{"compound": "Rb4Np3PuS8", "space_group": "R-3m", "method": "r2SCAN+rVV10", "volume of the unit cell (hexagonal axes, Z = 3) [Å³]": 1373, "volume per atom [Å³]": 28.60}
{"compound": "Al3Rh", "space_group": "Pmmn", "method": "GGA-PBEsol", "volume of the unit cell [Å³]": 114.2, "number of atoms in the cell": 8}
{"compound": "PbXe3F18As2", "space_group": "C2/m", "method": "r2SCAN+rVV10", "cell volume V [Å³]": 1562, "number of formula units Z": 4, "volume per atom [Å³]": 16.27}
{"compound": "Sn4GeSi3", "space_group": "Pmm2", "method": "PET-OMat-S (machine-learned potential)", "conventional cell volume [Å³]": 226.8, "number of formula units Z": 1, "volume per atom [Å³]": 28.34}
{"compound": "Ga3AlPt4", "space_group": "Im-3m", "method": "HSE", "cell volume V [Å³]": 235.5, "number of formula units Z": 2}
{"compound": "MgSnO3", "space_group": "R32", "method": "r²SCAN", "volume of the conventional unit cell (hexagonal axes) [Å³]": 337.4, "number of atoms in the cell": 30}
{"compound": "Pd4Ir31Ta5", "space_group": "P-6m2", "method": "r²SCAN", "volume of the conventional unit cell (40 atoms) [Å³]": 583.6, "volume per atom [Å³]": 14.59}
{"compound": "SnHfO4", "space_group": "P2/c", "method": "HSE", "cell volume V [Å³]": 144.7, "number of formula units Z": 2}
{"compound": "WNa5O4N", "space_group": "Cmc21", "method": "r²SCAN", "cell volume (44 atoms) [Å³]": 596.2}
{"compound": "TiLaSi2", "space_group": "Pmn21", "method": "GGA-PBEsol", "volume of the unit cell [Å³]": 156.7, "number of formula units Z": 2, "volume per atom [Å³]": 19.59}
{"compound": "HfGaLiCl6", "space_group": "P-31c", "method": "r2SCAN+rVV10", "volume of the unit cell (Z = 2) [Å³]": 457.7}
{"compound": "ZnCdO2", "space_group": "Cm", "method": "MACE-MPA-0+D3(BJ) (machine-learned potential)", "volume of the conventional unit cell [Å³]": 226.6, "number of formula units Z": 4}
{"compound": "PdMg2H4", "space_group": "I-42m", "method": "r2SCANh", "unit cell volume [Å³]": 155.3, "number of atoms in the cell": 14}
{"compound": "Fe2EuP2", "space_group": "I4/mmm", "method": "GGA-PBE", "cell volume V [Å³]": 153.0, "number of atoms in the cell": 10}
{"compound": "AlCuSTe", "space_group": "I212121", "method": "PET-OMat-S (machine-learned potential)", "volume of the unit cell [Å³]": 368.3, "number of formula units Z": 4}
{"compound": "RePOCl8", "space_group": "Pnma", "method": "r2SCAN+rVV10", "cell volume V [Å³]": 1085, "number of formula units Z": 4}
{"compound": "NbAgS3", "space_group": "Cmcm", "method": "PET-OMAD-S (machine-learned potential)", "cell volume (20 atoms) [Å³]": 357.3}
{"compound": "GaMn2Ti2C3", "space_group": "P63/mmc", "method": "GGA-PBE", "unit cell volume (Z = 2) [Å³]": 171.5}
{"compound": "CuSm2S4", "space_group": "I4/mmm", "method": "GGA-PBEsol", "volume of the unit cell [Å³]": 280.9, "number of atoms in the cell": 14}
{"compound": "MgRb2GeO4", "space_group": "I-4", "method": "LDA", "conventional cell volume [Å³]": 251.6, "number of atoms in the cell": 16}
{"compound": "NdYSc2O6", "space_group": "I-4m2", "method": "r²SCAN", "conventional cell volume (20 atoms) [Å³]": 311.8}
{"compound": "FeNbO4 (iron(III) niobate)", "space_group": "C2/m", "method": "r2SCAN+U", "conventional cell volume (Z = 4) [Å³]": 307.4}
{"compound": "Nd4SrSi3O13", "space_group": "P63", "method": "r²SCAN", "cell volume V [Å³]": 567.4, "number of formula units Z": 2}
{"compound": "Pb3Sn2TiO9", "space_group": "Pm", "method": "TPSS", "volume of the unit cell (Z = 1) [Å³]": 202.0}
{"compound": "Ga2CuPd", "space_group": "Fm-3m", "method": "r²SCAN", "unit-cell volume [Å³]": 224.1, "number of formula units Z": 4}
{"compound": "ZnAg2SiTe4", "space_group": "I-4", "method": "r2SCAN+rVV10", "unit cell volume [Å³]": 470.6, "number of atoms in the cell": 16, "volume per atom [Å³]": 29.41}
{"compound": "Cd2SSe", "space_group": "P63mc", "method": "PET-OMAD-S (machine-learned potential)", "volume of the unit cell [Å³]": 211.1, "number of atoms in the cell": 8, "volume per atom [Å³]": 26.39}
{"compound": "Zn3Hg2Mg2Te7", "space_group": "R3m", "method": "r2SCAN+rVV10", "volume of the conventional unit cell (hexagonal axes) [Å³]": 1321, "number of formula units Z": 3, "volume per atom [Å³]": 31.45}
{"compound": "AuWZr2", "space_group": "P4/mmm", "method": "SevenNet-l3i5 (machine-learned potential)", "cell volume (4 atoms) [Å³]": 79.50}
{"compound": "MoSiC2", "space_group": "R3m", "method": "GGA-PBEsol", "cell volume (hexagonal axes) [Å³]": 547.3, "number of formula units Z": 12}
{"compound": "Li3Au8", "space_group": "C2/m", "method": "r²SCAN", "volume of the unit cell (Z = 2) [Å³]": 362.0}
{"compound": "Ag3Ge5As6", "space_group": "I-43m", "method": "r²SCAN", "unit-cell volume [Å³]": 1235, "number of atoms in the cell": 56}